Calculations on NaMnAs (P4/nmm) with DFT-r2SCAN yield a zz component of the Na electric-field-gradient tensor in its principal axis system of -0.29 ×10²¹ V/m², an EFG asymmetry parameter η at the Na site of 0.00, an absolute value of eQV_zz/h at the sodium nucleus of 0.723 MHz, a max. NQR freq. (Na) of 0.361 MHz, a zz component of the Mn electric-field-gradient tensor in its principal axis system of 1.82 ×10²¹ V/m² and an EFG asymmetry parameter η at the Mn site of 0.00.
With r2SCAN+U, we obtain for BaCeO2I (Cmcm) a calculated minimum direct band gap of 1.36 eV and a calculated electronic band gap Eg with SOC included of 1.31 eV.
Calculations on Rb4EuI6 (R-3c) with r2SCAN+rVV10 yield a net spin moment of 0.6 Bohr magnetons per atom.
Calculations on P-4m2 Si3Ge(110) [diamond structure (100)] on I-42d MgGeP2(100), fit 2 with r2SCAN+rVV10 with dielectric-dependent hybrid r2SCAN band edges (remark: not checked against measurements) yield a valence band lineup (Si3Ge measured from MgGeP2) of 0.76 eV and a conduction band lineup (Si3Ge measured from MgGeP2) of -0.70 eV.
With DFT-r2SCAN, we obtain for CaMgSn (P4/nmm) a heat of formation of -0.6 eV per atom.
With DFT-r2SCAN, we obtain for the (10-11) surface of BaSrNi4Ge2 (P-6m2) (ending in Ni over Ni and Sr) an E_vac − EF of 3.3 eV.
With DFT-HSE06, we obtain for Ba4ScZr2TaO12 (I4/mmm) a calculated VBM–CBM gap of 4.6 eV.
Calculations on Cd3Hg2Se5 (R3m) (-1% biaxial strain in the (10-10) plane) with Stillinger-Weber (force field) yield a frequency of the lowest Γ-point optical mode (negative values denote imaginary frequencies) of 31.42 cm-1.
Calculations on PtIn3 (Pnma) with DFT-r2SCAN yield a small-sphere absorption in water over the 400–700 nm range of 11 μm²/μm³ and a small-sphere absorption in water over the 700–1350 nm range of 3.0 μm²/μm³.
With DFT-r2SCAN, we obtain for a Hf0.6La0.4O1.8/1L MoTe2 stack (remark: a learned potential made the glass; this method failed its lab check) a dielectric layer mass density of 7.774 g/cm³ and an insulator's high-frequency relative permittivity ε∞ of 4.109.
With DFT-HSE06, we obtain for Cs3Mo2N5 (R-3c) a heat of formation of -0.4 eV per atom.
With DFT-r2SCAN, we obtain for Sc2RhGa3 (Fmmm) an electron occupation of the 4p subshell per gallium atom of 2.4 and a centre of gravity of the occupied Ga 4p states with respect to the Fermi energy of -3.21 eV.
With DFT-r2SCAN, we obtain for the Ta3IrAl2 (10-10) surface (P6/mmm) an E_surf of 2.4 J/m2.
Calculations on C2H8I6N4S2 (C2/c) with r2SCAN+rVV10 yield an electron occupation of the 2p subshell per carbon atom of 1.9, a VBM-referenced center of mass of the occupied C 2p partial DOS of -6.78 eV, an electron occupation of the 1s subshell per hydrogen atom of 0.5, a VBM-referenced center of mass of the occupied H 1s partial DOS of -8.64 eV, an electron occupation of the 2p subshell per nitrogen atom of 4.0 and a VBM-referenced center of mass of the occupied N 2p partial DOS of -6.53 eV.
Calculations on LaMgZn2Al (I-4m2) with DFT-r2SCAN yield a reflectance at a wavelength of 450 nm of 58 %, a reflectance at a wavelength of 550 nm of 57 %, a reflectance at a wavelength of 633 nm of 59 % and a reflectance at a wavelength of 650 nm of 58 %.
Calculations on VNi2Si3 (P-4m2) with SevenNet-l3i5 (machine-learned potential) yield a frequency of the lowest Γ-point optical mode (negative values denote imaginary frequencies) of 153.3 cm-1.